* Ce2GaRh2 (space group P-1, No. 2): DFT-r2SCAN heat of formation -0.83 eV/atom
* NiSiZr (space group Imma, No. 74): DFT-PBEsol heat of formation -0.81 eV/atom
* GeMgY (space group Pnma, No. 62): DFT-r2SCAN heat of formation -0.70 eV/atom
* F6InMn (space group P-1, No. 2): r2SCAN+U heat of formation -2.78 eV/atom
* Mn4V5W (space group P4/mmm, No. 123): DFT-r2SCAN heat of formation -0.18 eV/atom
* In3PSb2 (space group P3m1, No. 156): LAK (remark: doubtful: it includes the strain energy of another functional's geometry) heat of formation -0.30 eV/atom
* Se8W5 (space group C2/m, No. 12): DFT-PBEsol heat of formation -0.29 eV/atom
* Hf2N6Ti3Zr (space group P-3m1, No. 164): BEEF-vdW heat of formation -1.64 eV/atom
* GaNiO3 (space group P-1, No. 2): r2SCAN+U heat of formation -1.54 eV/atom
* In2La2O8RbTl3 (space group C2/m, No. 12): DFT-r2SCAN heat of formation -1.97 eV/atom
* Au4Mo (space group R-3m, No. 166): WC (remark: doubtful: it includes the strain energy of another functional's geometry) heat of formation 0.13 eV/atom
* B2Ir5NiSc2 (space group P4/mbm, No. 127): DFT-r2SCAN heat of formation -0.75 eV/atom
* Ag4Y (space group I4/m, No. 87): DFT-r2SCAN heat of formation -0.21 eV/atom
* BaCuO11Ru5 (space group P63mc, No. 186): DFT-r2SCAN heat of formation -1.34 eV/atom
* Cu2GaMgS4 (space group I-42m, No. 121): DFT-r2SCAN heat of formation -0.81 eV/atom
* H6Mg2Sr (space group P4/mmm, No. 123): DFT-r2SCAN heat of formation -0.41 eV/atom